{"compound": "Lu2TeO6", "space_group": "P42/mnm", "method": "HSE06 hybrid DFT", "κph(300 K) along a from HSE06 Boltzmann transport calculations [W/m·K]": 14.87, "κ_lat along the b axis at 300 K from the phonon Boltzmann equation in HSE06 [W/m·K]": 14.87, "c-axis lattice thermal conductivity at 300 K from the Boltzmann transport equation with HSE06 [W/m·K]": 13.89, "phonon mean free path at 50% cumulative lattice thermal conductivity at 300 K (BTE, HSE06) [nm]": 80.6, "isotopically pure mean κL at 300 K (HSE06, BTE) [W/m·K]": 14.61, "fraction of the scattering of heat-carrying phonons arising from four-phonon (4ph) processes in an HSE06 Boltzmann transport calculation at 300 K [%]": 4.1}